At the r2SCAN meta-GGA level, ScFeRuSi₂ (I-4m2, tetragonal) shows an interband contribution to ε_2 at 3 eV of 12 and an interband contribution to ε_2 at 5 eV of 9.0.